{"compound": "IrZn2", "space_group": "#189", "method": "SG4", "volume [Å³/atom]": 14.0}
{"compound": "TiAl(101) deposited on Y2SiO5(001)", "method": "r²SCAN+rVV10 with HSE06 band edges", "electron barrier [eV]": 2.48}
{"compound": "Ga2MnRu", "space_group": "#123", "method": "r²SCAN", "energy of formation [eV/atom]": -0.26}
{"compound": "GdMnO3Rb", "space_group": "#63", "method": "r²SCAN+U", "distance to the next valence band of its spin [eV]": 0.00}